DFT results

Within r2SCAN with HSE06 band edges, Pd on the Cd site in PdCdF6 [R-3, No. 148] (remark: further charges may be stable) is found to have a transition level ε(2+/+) measured from the VBM of 0.80 eV, a transition level ε(2+/+) measured down from the CBM of 3.28 eV, a transition level ε(+/0) measured from the VBM of 1.64 eV and a donor ionization energy (+/0) of 2.45 eV.
Within DD-RSH-CAM, Sn substituting for In in ScInB2O6 [R-3, No. 148] is found to have a transition level ε(+/-) measured from the VBM of 5.43 eV and a transition level ε(+/-) measured down from the CBM of 2.21 eV.
Nb substituting for W in W2HfO8 [P2_13, No. 198] (Wyckoff position 4a (0.85, 0.85, 0.85)) was studied in r2SCAN with HSE06 band edges (remark: further charges may be stable), where its acceptor ionization energy (0/-) equals 1.45 eV and its transition level ε(0/-) measured down from the CBM equals 3.99 eV.
Within DFT-r2SCAN, Nb on La's site in amorphous La2O3 (mean over sites) (remark: the same calculation in HSE06 failed its lab check; a learned potential made the glass) is found to have a transition level ε(2+/+) measured from the VBM of 3.07 eV, a transition level ε(+/0) measured from the VBM of 3.09 eV, an acceptor ionization energy (0/-) of 3.42 eV, a transition level ε(2+/0) measured from the VBM of 3.08 eV and a transition level ε(+/-) measured from the VBM of 3.25 eV.